Calculated properties

SrCu2GeS4 [No. 154] was studied in r2SCAN, where its refractive index for light polarized perpendicular to the c axis equals 2.641 and its refractive index for polarisation parallel to the c-axis equals 2.633.

LaBiO3 [R3c] was studied in r2SCAN, where its refractive index for light polarized perpendicular to the c axis equals 2.272 and its refractive index for polarisation parallel to the c-axis equals 2.225.